DFT results

BaAu2AlGe (space group F222)
functional: r2SCAN meta-GGA
cell volume (20 atoms): 461.7 Å³

Mg3PbS4 (space group R3m)
functional: MACE-MPA-0 (machine-learned potential)
volume of the conventional unit cell (hexagonal axes, 24 atoms): 624.1 Å³

Ba8CuMo3O24Y4 (space group I4/m)
functional: r²SCAN+U+rVV10
cell volume: 1179 Å³
number of formula units Z: 2
volume per atom: 14.74 Å³

NiRuSi2Sr (space group I-4m2)
functional: MACE-MPA-0 (machine-learned potential)
unit cell volume (Z = 2): 176.8 Å³
volume per atom: 17.68 Å³

Cu2SSnTe2 (space group Cc)
functional: SevenNet-0 (machine-learned potential)
cell volume: 629.2 Å³
number of atoms in the cell: 24

AgGaMgPt (space group F-43m)
functional: r2SCAN meta-GGA
cell volume (Z = 4): 252.8 Å³

As2Pd (space group Pnnm)
functional: vdW-DF2
volume of the unit cell (6 atoms): 130.0 Å³

GaMg3O (space group Pm-3m)
functional: SevenNet-l3i5 (machine-learned potential)
conventional cell volume: 75.76 Å³
number of formula units Z: 1

Hf5Sn3 (space group P6_3/mcm)
functional: r2SCAN meta-GGA
unit cell volume (Z = 2): 349.1 Å³

AuCsNa (space group I4/mmm)
functional: r2SCAN meta-GGA
unit-cell volume: 455.6 Å³
number of formula units Z: 4

Mg3O5Zn2 (space group R-3m)
functional: rigid-ion Morse (force field)
unit cell volume (hexagonal axes, 30 atoms): 280.0 Å³
volume per atom: 9.334 Å³

ORuZr6 (space group Pmc2_1)
functional: r2SCAN meta-GGA
unit-cell volume (32 atoms): 631.7 Å³

Cu2LaSn2 (space group P4/nmm)
functional: r2SCAN meta-GGA
volume of the unit cell: 214.7 Å³
number of formula units Z: 2
volume per atom: 21.47 Å³

HfZr2 (space group P-62m)
functional: DFT (PBEsol)
unit cell volume (6 atoms): 133.1 Å³
volume per atom: 22.19 Å³

BGa2Mo (space group P-1)
functional: r2SCAN meta-GGA
unit cell volume (Z = 20): 1166 Å³

B1 CeS
functional: DFT (PBEsol)
cell volume V (Z = 4): 175.5 Å³